Crystal, Functional, Energy above hull [meV/atom], Cohesive energy [eV/atom], States at Fermi level [per eV per atom], Unenhanced Sommerfeld coefficient [mJ/(mol K²)], Density [g/cm³], Formation energy with spin-orbit coupling [eV/atom], measured
FeB-type hafnium monoboride (HfB), r2SCAN, 14, 7.07, 0.37, 1.76, 12.17, -0.792, density = 12.19 g/cm³ (orthorhombic); HfB (phase not stated): formation enthalpy = -47 kcal/mol (298 K)